First-principles data

With r2SCAN meta-GGA, we obtain for Y5Ru4In (P4/mmm, #123) a D(EF) of 0.55 per eV per atom.